Crystal	Symmetry	System	Method	Remark	DFT-r2SCAN energy of side-by-side CH4 dissociation products [eV]
NbIn7Sb8	F-43m	(110)-oriented surface	r²SCAN	on (110), C next to In, H to Nb and Sb	1.19
Sr4FeO6	C2/c	(010)-oriented surface	r²SCAN	on (010), C next to Sr, H to O	0.88